## CKN4Na3Si (Cm)
LDA results
remark: doubtful: it includes the strain energy of another functional's geometry
enthalpy of mixing ΔH_mix from the C2/m end members K4SiCN4 and Na4SiCN4: 15.78 meV per atom